{"compound": "Y3AgGa3Ge2", "space_group": "No. 189", "method": "DFT (r2SCAN)", "modulus of rigidity [GPa]": 36.2, "Young's modulus E [GPa]": 94.7, "Poisson's ratio": 0.31, "theoretical density [g cm⁻³]": 6.59, "bulk modulus B [GPa]": 81.2, "elastic anisotropy index Aᵁ": 0.91}
{"compound": "HfZrO4", "space_group": "Pc", "system": "W on Hf's site next to a vacancy of Zr, an ordered alloy", "method": "hybrid DFT (HSE06)", "remark": "a level of W_Hf–v_Zr may be missing", "metastable (0/-) level relative to the valence band maximum [eV]": 1.80, "metastable (0/-) level's depth below the conduction band minimum [eV]": 3.78, "metastable (-/2-) level relative to the valence band maximum [eV]": 1.46, "metastable (-/2-) level's depth below the conduction band minimum [eV]": 4.12, "metastable (4-/5-) level relative to the valence band maximum [eV]": 5.46, "metastable (4-/5-) level's depth below the conduction band minimum [eV]": 0.13}
{"compound": "tetragonal BaHI(001) grown on cubic GaAs(110)", "method": "r2SCAN+rVV10", "work of separation W_sep [J/m^2]": 0.168, "shortest nearest-neighbor distance across the interface [Å]": 3.69, "interface dipole potential [eV]": -0.145}
{"compound": "Ga4C3", "space_group": "R-3m", "system": "+1.6% biaxial strain in the (0001) plane, other dimensions held", "method": "hybrid DFT (HSE06)", "mean nearest-neighbour distance [Å]": 2.025, "minimum distance from Ga to its nearest neighbors [Å]": 1.986, "distance from Ga to its farthest first-shell neighbor [Å]": 2.226}